First-principles data

LaNiCu (P-6m2) by r2SCAN meta-GGA => absorption cross section per particle volume (C_abs/V) for a small sphere immersed in water, 400 to 700 nm 16 μm²/μm³, absorption cross section per particle volume (C_abs/V) for a small sphere immersed in water, 700 to 1350 nm 4.9 μm²/μm³
CaAl2Sb2 (R-3m) by r2SCAN meta-GGA => ρ_calc 3.924 g cm⁻³, avg. NN distance rNN 2.755 Å, cell length a 4.315 Å, c 26.58 Å, average of the 3 shortest interatomic distances from the Sb site 2.722 Å
lacunar spinel Mo4GaSe8 by r2SCAN meta-GGA => site-projected magnetic moment of Mo 0.19 μ_B
Sn2ZrSSe5 (Cm, monoclinic) by rVV10 => formation enthalpy -0.64 eV per atom
HfZrCoRh (F-43m) by r2SCAN meta-GGA => bulk elastic modulus 160 GPa
AlLaTeSe (Pm, monoclinic), (3,3) superlattice by PET-OMAD-S (machine-learned potential) => arithmetic mean of the Voigt and Reuss shear moduli 27.68 GPa, aggregate Young's modulus Y (VRH) 70.47 GPa, ν (Hill average) 0.273, vL (polycrystal) 3.894 km/s, polycrystalline transverse sound velocity 2.177 km/s, θD from the mean sound velocity 242.1 K
Ag2SbAsSe4 (Imma) by r2SCAN meta-GGA => average Bader charge of Ag 0.40 e, average Bader charge of Sb 1.00 e, average Bader charge of As 0.60 e, average Bader charge of Se -0.60 e
hexagonal NiSrO3, under biaxial strain of +2.4% in the (11-20) plane by r2SCAN+SOC (remark: doubtful) => effective mass of electrons 1.45 m0
BiTeS2O (P4/nmm, tetragonal), neutral O vacancy (V_O), 40 atoms/cell by DFT-LDA => DOS near EF (about ±0.4 eV) 0.207 states/eV per atom
Ag2ZnGeS4 (P-42m), temperature: 300 by r2SCAN meta-GGA => r2SCAN Boltzmann-transport lattice thermal conductivity κl along the best-conducting direction at 300 K 1.30 W/m-K, Tr(κL)/3 of the isotopically pure material at 300 K (BTE, r2SCAN functional) 1.11 W/m-K, four-phonon contribution to the total scattering rate of heat-carrying phonons at 300 K (BTE, r2SCAN) 24.7 %, phonon mean-free-path at a normalised accumulated thermal conductivity of 0.5 at 300 K (Peierls–Boltzmann equation, r²SCAN) 4.6 nm, lattice contribution to the thermal conductivity along a at 300 K (Boltzmann transport, r2SCAN functional) 1.30 W/m-K, lattice thermal conductivity along the b axis at 300 K (BTE, r2SCAN) 1.30 W/m-K
InAg4Au (Cmmm, orthorhombic) by PET-OMat-S (machine-learned potential) => lowest q = 0 optical phonon frequency ν_opt (minus sign if imaginary) 56.79 cm^-1
Ac2Ba2Te5 (Cmce, orthorhombic) by r2SCAN+rVV10 => average QTAIM atomic volume of Ba 29.6 Å3, average QTAIM atomic volume of Ac 26.5 Å3, average QTAIM atomic volume of Te 46.6 Å3
Cs2NaErCl6 (Fm-3m), Cl vacancy by DD-RSH-CAM (remark: 4f levels left out) => (+/0) defect level above the top of the valence band 6.46 eV, (+/0) defect level below the bottom of the conduction band 2.42 eV, (0/-) defect level above the top of the valence band 7.43 eV, (0/-) defect level below the bottom of the conduction band 1.44 eV
InAuAg3La (R3m, rhombohedral) by r2SCAN meta-GGA (remark: doubtful: the cell and its end members may not have kept one structure) => ΔH_mix relative to LaAg4In (F-43m) and LaAu4In (F-43m) -24.52 meV/atom
SnGeSe2 (Pmc21, orthorhombic), at T = 600 K by r2SCAN+rVV10 => median vg (heat carriers, lowest-κ direction) 1.3 km/s, median lifetime of phonons carrying heat along the worst-conducting direction 9.0 ps
Ga3BP3Sb (P3m1, trigonal) by r2SCAN meta-GGA => DOS near EF (about ±0.2 eV) 0.135 states/eV per atom
(100)-oriented Al2PdZr2 surface (P4/mbm, tetragonal), film 19.4 angstroms in thickness by HSE12 => workfunction 3.41 eV
Pt2La6N (P21/c, monoclinic) by r2SCAN meta-GGA => ρ_calc 8.00 g cm⁻³, energy relative to the most stable decomposition products 18 meV/atom, density of states at the Fermi level 0.83 per eV per atom
C8H4Cl12CuN6 (P-1, triclinic) by r2SCAN+rVV10 => net spin moment 0.03 μ_B/atom
(111)-oriented InNbRu2 surface (Fm-3m, cubic), outermost layer a half layer of In, subsurface Ru by r2SCAN meta-GGA => surface relaxation Δz of the outer In atoms (relative to the slab center, outward positive) 0.06 Å
TlNaRb2I4 (P2/m, monoclinic) by DFT-LDA => polycrystalline transverse sound velocity 1.242 km/s, θD from the mean sound velocity 121.3 K
AcSb (Fm-3m) by the RPA on a second structure type (on r2SCAN's orbitals) => RPA relative energy of the zinc-blende phase 587 meV/atom, magnitude of the RPA total-energy difference relative to the zincblende (B3) phase 587 meV/atom
HfInAgS4 (Imma, orthorhombic) by HSE06 + SOC => thermopower of the undoped material at 900 K assuming DOS-proportional scattering -836 μV K⁻¹
Ir3Te4Se2 (C2/m, monoclinic) by r2SCAN meta-GGA => DOS at EF with SOC 0.41 per eV per atom